DFT results

[r²SCAN+rVV10] Mo2TeSeS2 (No. 156): ε″ (interband, 3 eV) = 14, ε″ (interband, 5 eV) = 14